Simulation summary

Formula  Space group  Method  Result
ScFeCo2C  P4/mmm  r2SCAN meta-GGA  imaginary dielectric function ε_2 (interband only) at 0.5 eV 56; imaginary dielectric function ε_2 (interband only) at 0.75 eV 47; imaginary dielectric function ε_2 (interband only) at 1 eV 28; imaginary dielectric function ε_2 (interband only) at 1.25 eV 28; imaginary dielectric function ε_2 (interband only) at 1.5 eV 19; imaginary dielectric function ε_2 (interband only) at 2 eV 20
NpCuPO  P4/nmm  r2SCAN meta-GGA  imaginary dielectric function ε_2 (interband only) at 3 eV 7.5; imaginary dielectric function ε_2 (interband only) at 5 eV 9.2
ScAu2Al  P63/mmc  r2SCAN meta-GGA  imaginary dielectric function ε_2 (interband only) at 0.5 eV 7.8; imaginary dielectric function ε_2 (interband only) at 0.75 eV 18; imaginary dielectric function ε_2 (interband only) at 1 eV 47; imaginary dielectric function ε_2 (interband only) at 1.25 eV 30; imaginary dielectric function ε_2 (interband only) at 1.5 eV 20; imaginary dielectric function ε_2 (interband only) at 2 eV 13
TaW  Fd-3m  r2SCAN meta-GGA  imaginary dielectric function ε_2 (interband only) at 3 eV 17; imaginary dielectric function ε_2 (interband only) at 5 eV 15
Mg2Ag8Sn  C2/m  r2SCAN meta-GGA  imaginary dielectric function ε_2 (interband only) at 0.5 eV 134; imaginary dielectric function ε_2 (interband only) at 0.75 eV 62; imaginary dielectric function ε_2 (interband only) at 1 eV 31; imaginary dielectric function ε_2 (interband only) at 1.25 eV 21; imaginary dielectric function ε_2 (interband only) at 1.5 eV 15; imaginary dielectric function ε_2 (interband only) at 2 eV 9.1
CaRh2IrC  P4/mmm  r2SCAN meta-GGA  imaginary dielectric function ε_2 (interband only) at 3 eV 12; imaginary dielectric function ε_2 (interband only) at 5 eV 6.0
Sr3Ag2Au9  Immm  r2SCAN meta-GGA  imaginary dielectric function ε_2 (interband only) at 0.5 eV 62; imaginary dielectric function ε_2 (interband only) at 0.75 eV 58; imaginary dielectric function ε_2 (interband only) at 1 eV 35; imaginary dielectric function ε_2 (interband only) at 1.25 eV 28; imaginary dielectric function ε_2 (interband only) at 1.5 eV 22; imaginary dielectric function ε_2 (interband only) at 2 eV 9.6
CdO  Pm-3m  r2SCAN meta-GGA  imaginary dielectric function ε_2 (interband only) at 0.5 eV 0.21; imaginary dielectric function ε_2 (interband only) at 0.75 eV 0.03; imaginary dielectric function ε_2 (interband only) at 1 eV 0.21; imaginary dielectric function ε_2 (interband only) at 1.25 eV 2.6; imaginary dielectric function ε_2 (interband only) at 1.5 eV 3.0; imaginary dielectric function ε_2 (interband only) at 2 eV 3.3
BaGa7  C2/m  r2SCAN meta-GGA  imaginary dielectric function ε_2 (interband only) at 3 eV 19; imaginary dielectric function ε_2 (interband only) at 5 eV 3.8
ZrTiGa  P63/mmc  r2SCAN meta-GGA  imaginary dielectric function ε_2 (interband only) at 0.5 eV 32; imaginary dielectric function ε_2 (interband only) at 0.75 eV 21; imaginary dielectric function ε_2 (interband only) at 1 eV 30; imaginary dielectric function ε_2 (interband only) at 1.25 eV 27; imaginary dielectric function ε_2 (interband only) at 1.5 eV 27; imaginary dielectric function ε_2 (interband only) at 2 eV 20
NiAl3 (nickel trialuminide)  Cmcm  r2SCAN meta-GGA  imaginary dielectric function ε_2 (interband only) at 0.5 eV 56; imaginary dielectric function ε_2 (interband only) at 0.75 eV 56; imaginary dielectric function ε_2 (interband only) at 1 eV 40; imaginary dielectric function ε_2 (interband only) at 1.25 eV 49; imaginary dielectric function ε_2 (interband only) at 1.5 eV 37; imaginary dielectric function ε_2 (interband only) at 2 eV 24
Zr6TiBi2  P-62m  r2SCAN meta-GGA  imaginary dielectric function ε_2 (interband only) at 0.5 eV 66; imaginary dielectric function ε_2 (interband only) at 0.75 eV 53; imaginary dielectric function ε_2 (interband only) at 1 eV 39; imaginary dielectric function ε_2 (interband only) at 1.25 eV 31; imaginary dielectric function ε_2 (interband only) at 1.5 eV 31; imaginary dielectric function ε_2 (interband only) at 2 eV 22